Computed values

crystal  space group  functional  result
Y4MgZnSe8  No. 216  GGA-PBE  unit cell volume 1559 Å³; number of formula units Z 4
Sr2RhNbO6  No. 14  r2SCAN meta-GGA  cell volume 250.0 Å³; number of atoms in the cell 20; volume per atom 12.50 Å³
InGa2B2P5  No. 160  r2SCAN+SOC  volume of the conventional unit cell (hexagonal axes, 30 atoms) 531.8 Å³
CdSnS2  R3m  PET-OMAD-S+D3(BJ) (machine-learned potential)  unit cell volume (hexagonal axes) 297.5 Å³; number of atoms in the cell 12; volume per atom 24.79 Å³
thorium digermanide  No. 141  GGA-PBEsol  volume of the conventional unit cell (12 atoms) 266.7 Å³
CsSc3Ru2Sn  No. 129  r2SCAN meta-GGA  volume of the unit cell 351.0 Å³; number of formula units Z 2
cubic BaSnO3  Pm-3m  LAK  conventional cell volume (5 atoms) 72.60 Å³; volume per atom 14.52 Å³
Tl3BiF6  C2/m  r2SCAN meta-GGA  cell volume (20 atoms) 425.2 Å³; volume per atom 21.26 Å³
SnSbTe  P3m1  GGA-PBEsol  cell volume 369.1 Å³; number of formula units Z 4; volume per atom 30.76 Å³
KMnAs  P4/nmm  PET-OMat-S (machine-learned potential)  conventional cell volume (6 atoms) 158.2 Å³; volume per atom 26.37 Å³
double perovskite cesium sodium bismuth chloride  -  optB86b-vdW  unit cell volume 1266 Å³; number of atoms in the cell 40
NiPd3O4  No. 47  r2SCAN+U  cell volume V (8 atoms) 97.44 Å³
Li2ZnSnSe4  No. 7  optB88-vdW  volume of the conventional unit cell (16 atoms) 402.2 Å³
rhombohedral LaAlO3  R-3c  BLYP  unit cell volume (hexagonal axes) 348.9 Å³; number of formula units Z 6
ZnLa2  P4/mmm  MACE-MPA-0 (machine-learned potential)  unit cell volume 179.2 Å³; number of formula units Z 2; volume per atom 29.87 Å³
SrNi3B  No. 74  r2SCAN meta-GGA  unit cell volume (20 atoms) 293.0 Å³
Ca2OsO6  No. 147  SevenNet-l3i5+D3(BJ) (machine-learned potential)  cell volume V (Z = 1) 109.3 Å³
AgCd3InS5  P1  r2SCAN+rVV10  cell volume V (20 atoms) 495.0 Å³
ScCo3Al2  No. 164  r2SCAN meta-GGA  conventional cell volume 150.8 Å³; number of atoms in the cell 12; volume per atom 12.57 Å³
barium iodide  No. 164  PBE+D3(BJ)  cell volume (3 atoms) 150.8 Å³
Ti2O  Pbcn  r2SCAN meta-GGA  conventional cell volume 144.6 Å³; number of formula units Z 4
LaRhP  I41md  PET-OMat-S (machine-learned potential)  cell volume V (12 atoms) 248.5 Å³
Ca6Nb10C15  Im-3m  r2SCAN meta-GGA  unit cell volume 788.6 Å³; number of atoms in the cell 62; volume per atom 12.72 Å³
ruthenium  No. 225  r2SCAN meta-GGA  volume of the conventional unit cell 54.42 Å³; number of atoms in the cell 4; volume per atom 13.60 Å³
Ba3N2(CN2)2  No. 12  r2SCANh  cell volume (Z = 2) 447.5 Å³
post-perovskite magnesium metagermanate  No. 63  r2SCAN meta-GGA  unit-cell volume 182.0 Å³; number of atoms in the cell 20
rock-salt InP  Fm-3m  DFT-LDA  cell volume V (8 atoms) 159.5 Å³
TaWN2  No. 187  GGA-PBE  unit cell volume (Z = 1) 42.72 Å³
GaAl4N2As3  No. 119  PBE0  volume of the unit cell (Z = 2) 336.2 Å³
Sr7Ga16CrTe16Se16  No. 3  r2SCAN meta-GGA  volume of the unit cell (56 atoms) 1706 Å³
NaPF6  Fm-3m  GGA-PBEsol  conventional cell volume (32 atoms) 487.8 Å³; volume per atom 15.24 Å³
Mn3Fe  No. 38  r2SCAN meta-GGA  unit cell volume (8 atoms) 106.4 Å³